First-principles data

* orthorhombic ordered Ge0.5Sn0.5O2 [No. 65]: DFT-LDA conventional cell volume 124.5 Å³, number of atoms in the cell 12
* cubic Li2InPb [No. 225]: PET-OMat-S (machine-learned potential) conventional cell volume 336.1 Å³, number of formula units Z 4, volume per atom 21.01 Å³
* AgTiNbO5 [I4/mmm]: r2SCAN meta-GGA conventional cell volume (Z = 4) 455.0 Å³
* monoclinic Y2HfO5 [No. 15]: SevenNet-0 (machine-learned potential) conventional cell volume 462.4 Å³, number of formula units Z 4
* monoclinic Ga2AlSb3 [No. 12]: r2SCAN meta-GGA conventional cell volume (Z = 2) 277.7 Å³
* tetragonal BaAl2PtSi [No. 107]: r2SCAN+rVV10 conventional cell volume 208.4 Å³, number of formula units Z 2
* luzonite-type In0.25Ga0.75N: DFT (PBE) conventional cell volume (8 atoms) 102.2 Å³
* tetragonal CaCrIrGe2 [No. 119]: DFT-LDA conventional cell volume (10 atoms) 169.7 Å³